Calculations on ZnTe (#181) with LDA yield a unit-cell volume (Z = 3) of 148.1 Å³.
Calculations on CaCo3Si2 (#191) with r²SCAN yield a unit cell volume of 81.36 Å³ and a number of atoms in the cell of 6.
With r2SCAN+rVV10, we obtain for BiCu3O4 (Pmmn) a unit cell volume of 203.7 Å³ and a number of formula units Z of 2.
Calculations on LaLu5Ru4Ni2 (#139) with HSEsol yield a volume of the conventional unit cell of 437.9 Å³ and a number of atoms in the cell of 24.
Calculations on In2SnSiO6 (#157) with BLYP yield a volume of the conventional unit cell of 167.8 Å³, a number of formula units Z of 1 and a volume per atom of 16.78 Å³.
Calculations on RbKZnGe (Amm2) with AM05 yield a unit cell volume (16 atoms) of 520.9 Å³.
With LDA, we obtain for Li2HfO3 (#12) a unit-cell volume of 121.8 Å³, a number of formula units Z of 2 and a volume per atom of 10.15 Å³.
Calculations on Rh4Sb3AsSe4 (#146) with r²SCAN yield a unit cell volume (hexagonal axes) of 703.3 Å³ and a number of atoms in the cell of 36.
Calculations on BiSeI (Pnma) with r2SCANh yield a volume of the unit cell of 419.0 Å³ and a number of atoms in the cell of 12.
Calculations on Li4NbO4 (#87) with GGA-PBE yield a unit cell volume of 199.4 Å³ and a number of formula units Z of 2.
Calculations on Rb2Au2TiS4 (#132) with r2SCAN+rVV10 yield a unit cell volume of 448.7 Å³, a number of atoms in the cell of 18 and a volume per atom of 24.93 Å³.
With r2SCANh, we obtain for Bi12In19RhO48 (R-3) a volume of the conventional unit cell (hexagonal axes) of 3492 Å³ and a number of formula units Z of 3.
Calculations on MgZnO2 (#12) with GGA-PBEsol yield a unit cell volume of 228.9 Å³ and a number of formula units Z of 6.
With r2SCAN+U, we obtain for KCr(SO4)2 (#147) a cell volume of 158.2 Å³ and a number of atoms in the cell of 12.
With r2SCAN+D4, we obtain for BiCl3 (#29) a cell volume V (16 atoms) of 462.6 Å³.
Calculations on Cu2TiN2 (#164) with LDA yield a cell volume V of 48.44 Å³, a number of formula units Z of 1 and a volume per atom of 9.688 Å³.
Calculations on BaAlO(BO3) (P-6) with r2SCAN+rVV10 yield a volume of the conventional unit cell of 86.31 Å³ and a number of formula units Z of 1.
With MACE-MPA-0 (machine-learned potential), we obtain for CsRb2ReO4 (#121) a cell volume V (16 atoms) of 356.6 Å³.
With MACE-MPA-0 (machine-learned potential), we obtain for W3Mn3B4 (Amm2) a conventional cell volume of 200.3 Å³ and a number of formula units Z of 2.
Calculations on In2GaAlSb2AsP (Cm) with GGA-PBEsol yield a cell volume V of 441.7 Å³ and a number of formula units Z of 2.
With PBE+U, we obtain for Ba2MnSeO6 (#166) a unit-cell volume (hexagonal axes) of 844.2 Å³ and a number of atoms in the cell of 60.
With GGA-PBEsol, we obtain for Ba2SrMgO (#123) a unit cell volume (5 atoms) of 159.3 Å³.
With r2SCAN+U, we obtain for Fe5O6 (#2) a volume of the conventional unit cell (Z = 1) of 117.9 Å³.
Calculations on W2Se3Te (P-6m2) with PET-OMAD-S+D3(BJ) (machine-learned potential) yield a cell volume of 237.7 Å³ and a number of formula units Z of 2.
Calculations on B4AlP4As (Imm2) with GFN1-xTB (tight binding) yield a cell volume V of 276.0 Å³ and a number of formula units Z of 2.
Calculations on sperrylite (PtAs2) with rev-vdW-DF2 yield a unit cell volume of 223.5 Å³ and a number of formula units Z of 4.
Calculations on D019 YAl3 with r²SCAN yield a unit cell volume (8 atoms) of 156.9 Å³.
Calculations on MoSeS (#6) with PBE+D3(BJ) yield a volume of the unit cell of 110.6 Å³ and a number of atoms in the cell of 6.
Calculations on Pt3RhAl4 (#229) with SCAN yield a unit cell volume of 219.1 Å³, a number of atoms in the cell of 16 and a volume per atom of 13.69 Å³.
Calculations on CrFe3Te4 (#215) with GGA-PBEsol yield a cell volume (Z = 1) of 180.8 Å³ and a volume per atom of 22.60 Å³.
Calculations on antifluorite Na2Se (#225) with GGA-PBEsol yield a unit-cell volume (12 atoms) of 313.6 Å³.
With LDA, we obtain for In2AsP (#115) a volume of the conventional unit cell of 103.6 Å³ and a number of formula units Z of 1.